First-principles data

formula; method; remark; vibrational entropy at 300 K [k_B per atom]; zero-point energy [meV/atom]
CoNiFeB metallic glass (atomic ratio Co:Ni:Fe:B = 31:26:23:20); r²SCAN; a learned potential made the glass; 3.08; 47.9
a-GeSeS (atomic ratio Ge:Se:S = 48:15:37); r²SCAN+rVV10; a learned potential made the glass; 4.20; 33.7
a-Mg–Al–Hf–O (16.1 at.% Mg, 15.3 at.% Al, 9.9 at.% Hf and 58.8 at.% O); r²SCAN+rVV10; a learned potential made the glass; 1.95; 78.3
a-Si–Sr–O (23.4 at.% Si, 14.9 at.% Sr and 61.7 at.% O); r²SCAN+rVV10; a learned potential made the glass; 2.21; 86.5
CoTa metallic glass (atomic ratio Co:Ta = 89:11); r²SCAN; "a learned potential made the glass; some cells are partly ordered"; 3.75; 34.8
FeCoNb metallic glass (atomic ratio Fe:Co:Nb = 51:36:13); r²SCAN; "a learned potential made the glass; some cells are partly ordered"; 3.66; 35.5
a-Al–Hf–W–O (16 at.% Al, 12.3 at.% Hf, 5.8 at.% W and 65.9 at.% O); r²SCAN+rVV10; a learned potential made the glass; 2.12; 79.1
a-Hf–Zr–Mg–Sr–O–N (16.7 at.% Hf, 12.4 at.% Zr, 4.4 at.% Mg, 2.9 at.% Sr, 59.8 at.% O and 3.8 at.% N); r²SCAN+rVV10; a learned potential made the glass; 2.41; 66.6